Calculated properties

| formula | space group | case | functional | minimum interatomic distance [Å] |
|---|---|---|---|---|
| V₅Se₄(101) | I4/m | 9.2 Å film | DFT (r2SCAN) | 2.342 |